formula & space group & theory & remark & total magnetic moment [μB per formula unit] \\
\hline
L12 Zr$_{3}$Al & - & B3LYP & - & 0.00 \\
common salt & No. 136 & DFT (r2SCAN) & - & 0.00 \\
SbAs$_{3}$O$_{6}$ & No. 7 & DFT (r2SCAN) & - & 0.00 \\
BaLa2F8 & C2/m & hybrid DFT (HSE06) & - & 0.00 \\
Dy$_{2}$MgPd$_{2}$ & No. 127 & DFT (PBE) & 4f moments left out & 0.00 \\
EuGe2 & P-3m1 & DFT (PBEsol) & other calculations of this phase find no net moment & 6.91 \\
FeCo2In2Ga2 & Fmmm & LDA (VWN) & - & 0.00 \\
BiMnAlO5 & Pbam & r2SCAN+U & - & 0.00 \\
Ag$_{4}$Cu$_{2}$Ni$_{3}$ & No. 8 & r2SCAN-L & another spin order may be lower & 0.65 \\
Sr$_{2}$MnZnO$_{2}$S$_{2}$ & No. 8 & DFT (r2SCAN) & - & 0.00 \\
RhAsO$_{4}$ & No. 109 & DFT (r2SCAN) & - & 0.00 \\
UPb$_{2}$Tl$_{3}$S$_{6}$ & #12 & r2SCAN+rVV10 & - & 0.00 \\